Calculated properties

formula & symmetry & functional & result \\
\hline
indium sulfide (In$_6$S$_7$) & P2$_1$/m & PBE0 & unit cell volume (26 atoms) 610.7 Å³ \\
intermetallic Pt$_9$AlGa$_2$ & P$\bar{3}$m1 & PET-OMat-S (machine-learned potential) & unit cell volume 182.5 Å³; number of atoms in the cell 12 \\
osmium silicide (Os$_7$Si) & P$\bar{6}$m2 & r²SCAN & unit cell volume (8 atoms) 111.0 Å³ \\
NbOF$_3$ & Imm2 & HSE06+D3 & unit cell volume 132.4 Å³; number of formula units Z 2; volume per atom 13.24 Å³ \\